First-principles data

With HSE06+SOC, we obtain for the AlAsSb (Sb content 87.5%)/AlGaSb (Al content 87.5%) heterojunction, strained to GaSb (001) a barrier height for electrons going from AlAs0.125Sb0.875 to Al0.875Ga0.125Sb of 0.012 eV, a barrier height for holes going from AlAs0.125Sb0.875 to Al0.875Ga0.125Sb of -0.126 eV, a computed band gap E_g of AlAs0.125Sb0.875 of 1.508 eV and a computed band gap E_g of Al0.875Ga0.125Sb of 1.394 eV.
Calculations on the AlAsSb (Sb content 56.25%)/InGaAs (In content 62.5%) heterojunction, strained to InP (001) with HSE06+SOC yield a barrier height for electrons going from AlAs0.4375Sb0.5625 to In0.625Ga0.375As of -0.974 eV, a barrier height for holes going from AlAs0.4375Sb0.5625 to In0.625Ga0.375As of 0.030 eV, a computed band gap E_g of AlAs0.4375Sb0.5625 of 1.480 eV and a computed band gap E_g of In0.625Ga0.375As of 0.536 eV.